Computed values

At the DFT-r2SCAN level, Mg3Rh4Sn4 [Immm] shows a theoretical energy band gap of 0.00 eV.

At the r²SCAN+rVV10 level, N2Se2Sr5 [C2/m] (calculated at 300 K) shows a lattice thermal conductivity κL of 2.0 W/(m·K), a kL (no isotope scattering) of 2.0 W/(m·K), a lattice thermal conductivity of a polycrystal with 100 nm grains of 1.5 W/(m·K), a phonon thermal diffusivity Dph of 1.4 mm²/s, a heat capacity at constant volume (Cv) of 1.49 MJ/(m³ K) and a specific-heat-weighted anharmonic phonon linewidth in percent of frequency of 4.6.

According to DFT-r2SCAN, TaZn5Zr6 [Immm] has an E_form of -0.22 eV atom⁻¹.

According to r²SCAN+rVV10, C9H21O4P [P63] has an E_form of -0.41 eV atom⁻¹.

At the r²SCAN+rVV10 level, S3SeTa10 [P4mm] shows a N(EF) with SOC of 0.44 per eV per atom.

According to DFT-r2SCAN, FGd3O12Se4 [P63mc] has a hole effective density of states (Nv) at 300 K of 6.7e+19 cm^-3, a splitting between the top valence band and the next same-spin band of 0.04 eV and an E_VBM − E_VBM(opposite spin) of 0.05 eV.

At the HSE12s level, the (11-20) surface plane of CoCuP2Sr2 [P-6m2] (7.8 Å thick) shows a net spin moment of 0.33 μB/atom.

According to r²SCAN+rVV10 with HSE06 band edges, a missing yttrium atom (v(Y)) in In3Sc2Se6Y [C2/m] (growth conditions giving the lowest defect formation energy) has a formation energy in the 0 charge state with the Fermi level at the valence band maximum of 0.53 eV, a formation energy in the -1 charge state with the Fermi level at the valence band maximum of 0.53 eV, a formation energy in the -2 charge state with the Fermi level at the valence band maximum of 0.54 eV and a formation energy in the -3 charge state with the Fermi level at the valence band maximum of 0.56 eV.

According to PET-OMAD-S (machine-learned potential), Al2Ga3N5 [Imm2] has a Debye temperature ΘD from the average sound velocity of 680.7 K.

According to r²SCAN with spin–orbit coupling, Rb2Hg2PdCl8 [C2/m] (remark: The holes are so heavy that they may hop rather than move in bands, which the calculation assumes) has a ratio of electrical conductivity to relaxation time at 900 K without doping of 9.9e-05 ×10¹⁸ per Ω m s.

According to r²SCAN+rVV10, amorphous In88Si6Zn6 oxide (remark: a learned potential made the glass; this method failed its lab check; its conductivities tend to be low) has a thermal conductivity at 100 K from Allen-Feldman theory of 0.439 W/(m·K), a thermal conductivity at 150 K from Allen-Feldman theory of 0.570 W/(m·K), a thermal conductivity at 200 K from Allen-Feldman theory of 0.660 W/(m·K), a thermal conductivity at 250 K from Allen-Feldman theory of 0.720 W/(m·K), a thermal conductivity at 400 K from Allen-Feldman theory of 0.809 W/(m·K) and a thermal conductivity at 500 K from Allen-Feldman theory of 0.835 W/(m·K).

According to DFT-HSE06, PbTi2SnO6 [Amm2] (+1.2% biaxial strain in the (001) plane) has a theoretical energy band gap of 2.40 eV.